First-principles data

| Formula | Space group | Functional | Result |
|---|---|---|---|
| La3 Ru1 Sn1 | No. 221 | hybrid DFT (HSE06) | volume of the unit cell 160.0 Å³; number of atoms in the cell 5 |
| Hf2 S4 Se2 Sn1 | No. 8 | HSE06+D3(BJ) | conventional cell volume 406.9 Å³; number of formula units Z 2 |
| La1 Mg1 Pd4 Sc2 | No. 166 | DFT (r2SCAN) | conventional cell volume (hexagonal axes, Z = 3) 475.7 Å³ |
| ZnCrVO4 | Imma | r²SCAN+U | unit cell volume 293.2 Å³; number of formula units Z 4 |